First-principles data

[r2SCAN+rVV10 with HSE06 band edges] P2₁/m Bi₂In₄S₉(100)/Fm3̄m NaCl(100) stack: valence-band edge of the film above that of the substrate = 0.71 eV, conduction-band edge of the film above that of the substrate = -3.67 eV
[HSE06] I-42d CdSnAs2(110) on F-43m AlSb(110) (remark: not checked against measurements): valence-band edge of the film above that of the substrate = -0.17 eV, conduction-band edge of the film above that of the substrate = -1.53 eV
[r2SCAN+rVV10 with HSE06 band edges] C2/c Y₂SiO₅(101̄)/P2₁/c HfO₂(111̄) stack: valence-band edge of the film above that of the substrate = -1.01 eV, conduction-band edge of the film above that of the substrate = -0.115 eV
[r2SCAN+rVV10 with HSE06 band edges] F4̄3m CdTe(110)/F4̄3m YPtSb(110) stack: valence-band edge of the film above that of the substrate = -1.57 eV, conduction-band edge of the film above that of the substrate = -0.921 eV
[r2SCAN+rVV10 with HSE06 band edges] C2/c Ta₂O₅(110)/I4/m Ga₂Te₅(100) stack: valence-band edge of the film above that of the substrate = -1.41 eV, conduction-band edge of the film above that of the substrate = 1.78 eV
[r2SCAN+rVV10 with HSE06 band edges] P63/mmc MoS2(0001) on Pnma NdBO3(011) (remark: 4f levels left out): valence-band edge of the film above that of the substrate = 0.24 eV, conduction-band edge of the film above that of the substrate = -4.73 eV
[r2SCAN+rVV10 with HSE06 band edges] F4̄3m InP(110)/R3̄m NaYS₂(101̄4) stack: valence-band edge of the film above that of the substrate = 1.17 eV, conduction-band edge of the film above that of the substrate = -0.632 eV
[r2SCAN+rVV10 with HSE06 band edges] P4/nmm LaOBr(001)/F4̄3m InP(100) stack: valence-band edge of the film above that of the substrate = -2.58 eV, conduction-band edge of the film above that of the substrate = 1.06 eV
[r2SCAN+rVV10 with HSE06 band edges] I4̄2d AgInSe₂(110)/P3̄m1 Hf₂N₂S(011̄1) stack: valence-band edge of the film above that of the substrate = -0.188 eV, conduction-band edge of the film above that of the substrate = -1.06 eV
[r2SCAN+rVV10 with HSE06 band edges] Pnma BaCO3(101) on P-3m1 Rb2PtC2(10-10): valence-band edge of the film above that of the substrate = -3.32 eV, conduction-band edge of the film above that of the substrate = 1.46 eV
[r2SCAN+rVV10 with HSE06 band edges] P6₃mc BeO(112̄0)/F4̄3m BP(110) stack: valence-band edge of the film above that of the substrate = -4.06 eV, conduction-band edge of the film above that of the substrate = 3.58 eV
[r2SCAN+rVV10 with HSE06 band edges] C2/c Bi₂Se₃O₁₀(110)/Fdd2 Sr₃As₄(010) stack: valence-band edge of the film above that of the substrate = -3.75 eV
[r2SCAN+rVV10 with HSE06 band edges] P3₁21 Te(101̄0)/P3̄m1 CaMg₂Sb₂(101̄1) stack: valence-band edge of the film above that of the substrate = -0.33 eV, conduction-band edge of the film above that of the substrate = -1.09 eV
[r2SCAN+rVV10 with HSE06 band edges] I4₁/amd TiO₂(112)/P1̄ HfZrO₄(001) [baddeleyite (001)] stack: valence-band edge of the film above that of the substrate = 0.0308 eV, conduction-band edge of the film above that of the substrate = -1.74 eV
[r2SCAN+rVV10 with HSE06 band edges] I4/mmm Ba2ZrO4(001) on I-42d CdSnAs2(100): valence-band edge of the film above that of the substrate = -3.23 eV, conduction-band edge of the film above that of the substrate = 1.18 eV
[r2SCAN+rVV10 with HSE06 band edges] I4̄2d ZnGeAs₂(110)/C2/m MgMoO₄(110) stack: valence-band edge of the film above that of the substrate = 3.21 eV, conduction-band edge of the film above that of the substrate = -0.880 eV
[r2SCAN+rVV10] F4̄3m BeTe(110)/F4̄3m GaP(110) stack: valence-band edge of the film above that of the substrate = 0.40 eV
[r2SCAN+rVV10 with HSE06 band edges] P6₃/mmc Zr₂N₂S(0001)/Pn3̄m Cu₂O(111) stack: valence-band edge of the film above that of the substrate = -0.33 eV, conduction-band edge of the film above that of the substrate = -0.85 eV
[r2SCAN+rVV10 with HSE06 band edges] R3̄m KHoS₂(101̄4)/Pm3̄m BaSnO₃(100) stack (remark: 4f levels left out): valence-band edge of the film above that of the substrate = 2.05 eV, conduction-band edge of the film above that of the substrate = 2.64 eV
[r2SCAN+rVV10 with HSE06 band edges] I4̄2m Cu₂HgGeS₄(110)/Pnma YScO₃(100) stack: valence-band edge of the film above that of the substrate = 1.89 eV, conduction-band edge of the film above that of the substrate = -3.33 eV
[r2SCAN+rVV10 with HSE06 band edges] F4̄3m BP(100)/Pmc2₁ ScAlN₂(010) [wurtzite (10-10)] stack: valence-band edge of the film above that of the substrate = 2.31 eV, conduction-band edge of the film above that of the substrate = 0.0455 eV
[r2SCAN+rVV10 with HSE06 band edges] P6₃/mmc MoS₂(0001)/Pa3̄ SrN₂O₆(111) stack: valence-band edge of the film above that of the substrate = 4.20 eV, conduction-band edge of the film above that of the substrate = -0.135 eV
[r2SCAN+rVV10 with HSE06 band edges] Pm3̄m Sr₃BiN(100)/Pa3̄ FeS₂(100) stack: valence-band edge of the film above that of the substrate = 1.48 eV, conduction-band edge of the film above that of the substrate = -0.0354 eV
[r2SCAN+rVV10 with HSE06 band edges] Pa3̄ RuSe₂(100)/Pm3̄m SrZrO₃(100) stack: valence-band edge of the film above that of the substrate = 0.940 eV, conduction-band edge of the film above that of the substrate = -2.68 eV